Calculated properties

We ran Quantum ESPRESSO (PBE, equivalent core) on H–Si–CH2–Si–CH3 dimers at +0.5% strain and found that its 2p core-level shift (CLS) of the right-hand silicon atom is 0.70 eV.